Computed values

AlGaLi2O4 [No. 82]
functional: PBEsol
stiffness matrix element C33: 142.2 GPa
stiffness matrix element C44: 83.53 GPa
ν_VRH: 0.280
polycrystalline longitudinal elastic wave velocity vl: 6.813 km/s
polycrystalline shear wave velocity: 3.768 km/s
Debye temperature from elastic constants: 572.0 K

Cu4GaNi [No. 12]
functional: r2SCAN
N(EF): 0.39 per eV per atom